{"formula": "hexagonal KZnAs", "sg": "#194", "case": "p-type carriers", "xc": "HSE06 with spin–orbit coupling", "S at carrier concentration 1e+18 cm⁻³ and T = 900 K [μV/K]": 605, "S at carrier concentration 1e+19 cm⁻³ and T = 900 K [μV/K]": 411, "S at carrier concentration 1e+20 cm⁻³ and T = 900 K [μV/K]": 235, "S at carrier concentration 1e+21 cm⁻³ and T = 900 K [μV/K]": 103}
{"formula": "La3(TeO6)(BO3)", "sg": "P63", "case": "electrons", "xc": "HSE06 with spin–orbit coupling", "S at carrier concentration 1e+18 cm⁻³ and T = 900 K [μV/K]": -650, "S at carrier concentration 1e+19 cm⁻³ and T = 900 K [μV/K]": -452, "S at carrier concentration 1e+20 cm⁻³ and T = 900 K [μV/K]": -258, "S at carrier concentration 1e+21 cm⁻³ and T = 900 K [μV/K]": -85}
{"formula": "monoclinic Na₃BS₃ (sodium orthothioborate)", "sg": "#15", "case": "electron carriers", "xc": "HSE06 with spin–orbit coupling", "S at carrier concentration 1e+18 cm⁻³ and T = 900 K [μV/K]": -764, "S at carrier concentration 1e+19 cm⁻³ and T = 900 K [μV/K]": -566, "S at carrier concentration 1e+20 cm⁻³ and T = 900 K [μV/K]": -368, "S at carrier concentration 1e+21 cm⁻³ and T = 900 K [μV/K]": -174}
{"formula": "SrGa2B2O7", "sg": "Cmcm", "case": "holes", "xc": "HSE06 with spin–orbit coupling", "S at carrier concentration 1e+18 cm⁻³ and T = 900 K [μV/K]": 858, "S at carrier concentration 1e+19 cm⁻³ and T = 900 K [μV/K]": 659, "S at carrier concentration 1e+20 cm⁻³ and T = 900 K [μV/K]": 461, "S at carrier concentration 1e+21 cm⁻³ and T = 900 K [μV/K]": 263}
{"formula": "LaZnSn", "sg": "P63/mmc", "case": "electrons", "xc": "HSE06 with spin–orbit coupling", "S at carrier concentration 1e+18 cm⁻³ and T = 900 K [μV/K]": -37, "S at carrier concentration 1e+19 cm⁻³ and T = 900 K [μV/K]": -37, "S at carrier concentration 1e+20 cm⁻³ and T = 900 K [μV/K]": -38, "S at carrier concentration 1e+21 cm⁻³ and T = 900 K [μV/K]": -35}
{"formula": "orthorhombic La₃SbO₇", "sg": "#63", "case": "electron carriers", "xc": "HSE06 with spin–orbit coupling", "S at carrier concentration 1e+18 cm⁻³ and T = 900 K [μV/K]": -574, "S at carrier concentration 1e+19 cm⁻³ and T = 900 K [μV/K]": -377, "S at carrier concentration 1e+20 cm⁻³ and T = 900 K [μV/K]": -190, "S at carrier concentration 1e+21 cm⁻³ and T = 900 K [μV/K]": -55}
{"formula": "tetragonal MgBeSi₂As₄", "sg": "#82", "case": "electron carriers", "xc": "r²SCAN with spin–orbit coupling", "S at carrier concentration 1e+18 cm⁻³ and T = 900 K [μV/K]": -645, "S at carrier concentration 1e+19 cm⁻³ and T = 900 K [μV/K]": -449, "S at carrier concentration 1e+20 cm⁻³ and T = 900 K [μV/K]": -266, "S at carrier concentration 1e+21 cm⁻³ and T = 900 K [μV/K]": -124}
{"formula": "rhombohedral ordered Ga₀.₅Al₀.₅Sb", "sg": "#160", "case": "electron carriers", "xc": "r²SCAN with spin–orbit coupling", "remark": "The undoped crystal's own electrons and holes change the coefficient by 10 μV/K or more up to 10¹⁸ per cm³ at 900 K, and the second set's often at heavier doping and lower temperature too. Those values hang on the gap, and on giving electrons and holes the same relaxation time. r2SCAN usually makes a gap too narrow. HSE06 gives these bands a gap of 0.81 eV", "S at carrier concentration 1e+18 cm⁻³ and T = 900 K [μV/K]": -326, "S at carrier concentration 1e+19 cm⁻³ and T = 900 K [μV/K]": -289, "S at carrier concentration 1e+20 cm⁻³ and T = 900 K [μV/K]": -182}
{"formula": "AgInSe2", "sg": "R-3m", "case": "electrons", "xc": "HSE06 with spin–orbit coupling", "S at carrier concentration 1e+18 cm⁻³ and T = 900 K [μV/K]": 30, "S at carrier concentration 1e+19 cm⁻³ and T = 900 K [μV/K]": 21, "S at carrier concentration 1e+20 cm⁻³ and T = 900 K [μV/K]": -59}
{"formula": "trigonal Li₄P₂S₆ (lithium hexathiohypodiphosphate)", "sg": "#164", "case": "p-type carriers", "xc": "HSE06 with spin–orbit coupling", "S at carrier concentration 1e+18 cm⁻³ and T = 900 K [μV/K]": 673, "S at carrier concentration 1e+19 cm⁻³ and T = 900 K [μV/K]": 475, "S at carrier concentration 1e+20 cm⁻³ and T = 900 K [μV/K]": 280, "S at carrier concentration 1e+21 cm⁻³ and T = 900 K [μV/K]": 106}
{"formula": "monoclinic Ba₂GeTe₂Se₂", "sg": "#11", "case": "p-type carriers", "xc": "HSE06 with spin–orbit coupling", "S at carrier concentration 1e+18 cm⁻³ and T = 900 K [μV/K]": 575, "S at carrier concentration 1e+19 cm⁻³ and T = 900 K [μV/K]": 379, "S at carrier concentration 1e+20 cm⁻³ and T = 900 K [μV/K]": 195, "S at carrier concentration 1e+21 cm⁻³ and T = 900 K [μV/K]": 64}
{"formula": "Mg3Hf2ZrN6", "sg": "C2/m", "case": "electrons", "xc": "HSE06 with spin–orbit coupling", "S at carrier concentration 1e+18 cm⁻³ and T = 900 K [μV/K]": -632, "S at carrier concentration 1e+19 cm⁻³ and T = 900 K [μV/K]": -434, "S at carrier concentration 1e+20 cm⁻³ and T = 900 K [μV/K]": -242, "S at carrier concentration 1e+21 cm⁻³ and T = 900 K [μV/K]": -85}
{"formula": "epsilon-silver vanadium oxide", "case": "electron carriers", "xc": "r²SCAN with spin–orbit coupling", "remark": "The undoped crystal's own electrons and holes change the coefficient by 10 μV/K or more up to 10¹⁸ per cm³ at 600 K and up to 10¹⁹ at 900 K, and the second set's often at heavier doping and lower temperature too. Those values hang on the gap, and on giving electrons and holes the same relaxation time. r2SCAN usually makes a gap too narrow. HSE06 gives these bands a gap of 1.87 eV", "S at carrier concentration 1e+18 cm⁻³ and T = 900 K [μV/K]": -306, "S at carrier concentration 1e+19 cm⁻³ and T = 900 K [μV/K]": -399, "S at carrier concentration 1e+20 cm⁻³ and T = 900 K [μV/K]": -324, "S at carrier concentration 1e+21 cm⁻³ and T = 900 K [μV/K]": -123}
{"formula": "hexagonal MoSeS (molybdenum sulfide selenide)", "sg": "#187", "case": "p-type carriers", "xc": "HSE06 with spin–orbit coupling", "S at carrier concentration 1e+18 cm⁻³ and T = 900 K [μV/K]": 415, "S at carrier concentration 1e+19 cm⁻³ and T = 900 K [μV/K]": 471, "S at carrier concentration 1e+20 cm⁻³ and T = 900 K [μV/K]": 280, "S at carrier concentration 1e+21 cm⁻³ and T = 900 K [μV/K]": 115}
{"formula": "LaBi5O9", "sg": "Cm", "case": "holes", "xc": "HSE06 with spin–orbit coupling", "S at carrier concentration 1e+18 cm⁻³ and T = 900 K [μV/K]": 746, "S at carrier concentration 1e+19 cm⁻³ and T = 900 K [μV/K]": 547, "S at carrier concentration 1e+20 cm⁻³ and T = 900 K [μV/K]": 348, "S at carrier concentration 1e+21 cm⁻³ and T = 900 K [μV/K]": 143}
{"formula": "rhombohedral RbLaO₂", "sg": "#166", "case": "p-type carriers", "xc": "r²SCAN with spin–orbit coupling", "S at carrier concentration 1e+18 cm⁻³ and T = 900 K [μV/K]": 863, "S at carrier concentration 1e+19 cm⁻³ and T = 900 K [μV/K]": 665, "S at carrier concentration 1e+20 cm⁻³ and T = 900 K [μV/K]": 467, "S at carrier concentration 1e+21 cm⁻³ and T = 900 K [μV/K]": 272}
{"formula": "Bi4Te3Se3", "sg": "R3m", "case": "holes", "xc": "r²SCAN with spin–orbit coupling", "remark": "The undoped crystal's own electrons and holes change the coefficient by 10 μV/K or more up to 10¹⁹ per cm³ at 300 K, up to 10²⁰ at 600 K and up to 10²⁰ at 900 K, and the second set's often at heavier doping and lower temperature too. Those values hang on the gap, and on giving electrons and holes the same relaxation time. r2SCAN usually makes a gap too narrow. HSE06 gives these bands a gap of 0.17 eV", "S at carrier concentration 1e+20 cm⁻³ and T = 900 K [μV/K]": 151, "S at carrier concentration 1e+21 cm⁻³ and T = 900 K [μV/K]": 101}
{"formula": "orthorhombic CaBiGaB₂O₇", "sg": "#35", "case": "electron carriers", "xc": "HSE06 with spin–orbit coupling", "S at carrier concentration 1e+18 cm⁻³ and T = 900 K [μV/K]": -734, "S at carrier concentration 1e+19 cm⁻³ and T = 900 K [μV/K]": -536, "S at carrier concentration 1e+20 cm⁻³ and T = 900 K [μV/K]": -338, "S at carrier concentration 1e+21 cm⁻³ and T = 900 K [μV/K]": -143}
{"formula": "LiSiBO4", "sg": "I-4", "case": "electrons", "xc": "HSE06 with spin–orbit coupling", "S at carrier concentration 1e+18 cm⁻³ and T = 900 K [μV/K]": -564, "S at carrier concentration 1e+19 cm⁻³ and T = 900 K [μV/K]": -367, "S at carrier concentration 1e+20 cm⁻³ and T = 900 K [μV/K]": -181}
{"formula": "cubic Y₃GaC", "sg": "#221", "case": "p-type carriers", "xc": "HSE06 with spin–orbit coupling", "S at carrier concentration 1e+18 cm⁻³ and T = 900 K [μV/K]": -14, "S at carrier concentration 1e+19 cm⁻³ and T = 900 K [μV/K]": -12, "S at carrier concentration 1e+20 cm⁻³ and T = 900 K [μV/K]": 13, "S at carrier concentration 1e+21 cm⁻³ and T = 900 K [μV/K]": 98}
{"formula": "zincblende magnesium telluride", "case": "electron carriers", "xc": "r²SCAN with spin–orbit coupling", "S at carrier concentration 1e+18 cm⁻³ and T = 900 K [μV/K]": -617, "S at carrier concentration 1e+19 cm⁻³ and T = 900 K [μV/K]": -420, "S at carrier concentration 1e+20 cm⁻³ and T = 900 K [μV/K]": -232, "S at carrier concentration 1e+21 cm⁻³ and T = 900 K [μV/K]": -90}
{"formula": "trigonal Bi₄SnTe₇", "sg": "#164", "case": "electron carriers", "xc": "r²SCAN with spin–orbit coupling", "remark": "The undoped crystal's own electrons and holes change the coefficient by 10 μV/K or more up to 10¹⁹ per cm³ at 300 K, up to 10²⁰ at 600 K and up to 10²⁰ at 900 K, and the second set's often at heavier doping and lower temperature too. Those values, of which some even have their sign reversed, hang on the gap, and on giving electrons and holes the same relaxation time. r2SCAN usually makes a gap too narrow. HSE06 gives these bands a gap of 0.06 eV", "S at carrier concentration 1e+20 cm⁻³ and T = 900 K [μV/K]": -84}
{"formula": "CaSnTeO6", "sg": "P-31c", "case": "electrons", "xc": "r²SCAN with spin–orbit coupling", "S at carrier concentration 1e+18 cm⁻³ and T = 900 K [μV/K]": -533, "S at carrier concentration 1e+19 cm⁻³ and T = 900 K [μV/K]": -337, "S at carrier concentration 1e+20 cm⁻³ and T = 900 K [μV/K]": -157}
{"formula": "tetragonal PbZrO₄", "sg": "#88", "case": "p-type carriers", "xc": "r²SCAN with spin–orbit coupling", "S at carrier concentration 1e+18 cm⁻³ and T = 900 K [μV/K]": 889, "S at carrier concentration 1e+19 cm⁻³ and T = 900 K [μV/K]": 691, "S at carrier concentration 1e+20 cm⁻³ and T = 900 K [μV/K]": 493, "S at carrier concentration 1e+21 cm⁻³ and T = 900 K [μV/K]": 302}